{"formula": "GaZr2MoN5", "sg": "P1", "case": "no spin", "xc": "r2SCAN", "formation enthalpy [eV/atom]": -1.2}